Task: estimate the r2SCAN+U+rVV10 result for Cs2MoBrCl5 [#107].
Answer: formation energy from the elements -1.69 eV per atom

Task: estimate the r²SCAN result for SrLaCuO4 (strontium lanthanum copper oxide) [#107].
Answer: Pugh's ratio B/G 1.86, P-wave velocity V_P 6.28 km/s, v_t 3.51 km/s, average acoustic velocity 3.91 km/s, Debye temperature (Θ_D) 494 K and minimum phonon thermal conductivity 1.3 W/m·K

Q: What does r²SCAN give for Nd3Cu4Ge4 (neodymium copper germanide) [#71]?
A: The ε″ (interband, 0.5 eV) is 29, the ε″ (interband, 0.75 eV) is 19, the ε″ (interband, 1 eV) is 16, the ε″ (interband, 1.25 eV) is 16, the ε″ (interband, 1.5 eV) is 24 and the ε″ (interband, 2 eV) is 15.

Q: What does r²SCAN give for NaLi2RuF6 (sodium lithium ruthenium fluoride) [#146]?
A: The net spin moment is 0.10 Bohr magnetons per atom.

Q: What does r²SCAN give for electron self-trapping in KNbS2 (potassium niobium sulfide) [#194] (remark: no self-trapped carrier was found)?
A: The trapping energy E_trap is 0.00 eV.

Q: What does r2SCAN with HSE06 band edges give for a Sr-for-Ag substitution in silver indium tungstate [#13] (optimal growth conditions for forming the defect) (remark: further charges may be stable)?
A: The formation energy for E_F in the middle of the band gap is 0.32 eV.

Q: What does r2SCAN with spin–orbit coupling give for electron carriers in gold(I) sulfide [#224]?
A: The largest ratio of power factor to scattering time at 300 K with a thermopower of at least 100 μV/K in magnitude is 16 ×10¹⁰ W/(m K² s).

Task: estimate the HSE06 result for lithium thioantimonate [#215].
Answer: calculated VBM–CBM gap 2.30 eV

Q: What does r2SCAN+rVV10 give for C13H19N3O2 [#4]?
A: The E_hull is 222 meV per atom, the atomisation energy per atom is 4.58 eV per atom and the density is 1.34 g cm⁻³.

Task: estimate the GGA-PBEsol result for NaBaAgHfSe4 [#82] (remark: doubtful).
Answer: electron effective mass m* 1.07 m_e

Q: What does r²SCAN give for ZrTaNb6 [Amm2]?
A: The electronic density of states near the Fermi level (within about 0.2 eV) is 1.430 states/eV per atom.

Q: What does r²SCAN give for CsPt5Ga8 intermetallic [#164]?
A: The density is 9.86 g cm⁻³, the formation energy ΔE_cp relative to the most competing phases is 78 meV per atom, the atomisation energy per atom is 4.24 eV per atom and the total density of states (TDOS) at E_F is 0.41 per eV per atom.

Task: estimate the r²SCAN result for tetragonal double perovskite Sr2GaSbO6.
Answer: density 6.30 g cm⁻³
Experiment gives it a density of 6.22 g/cm³ (tetragonal).

Q: What does r2SCAN with spin–orbit coupling give for Bi2MnSe4 [C2/m]?
A: The Bi orbital moment for magnetization along the b axis is -0.002 μB.

Q: What does HSE06 with spin–orbit coupling give for positive charge carriers (holes) in BaAg2GeSeS3 [#8]?
A: The max. power factor/τ (T = 300 K) is 3.2 ×10¹⁰ W/(m K² s), the max. power factor/τ (T = 600 K) is 11 ×10¹⁰ W/(m K² s) and the max. power factor/τ (T = 900 K) is 21 ×10¹⁰ W/(m K² s).

Task: estimate the r2SCAN+U result for columbite-type manganese metavanadate.
Answer: density 4.52 g cm⁻³ and formation energy ΔE_cp relative to the most competing phases 13 meV per atom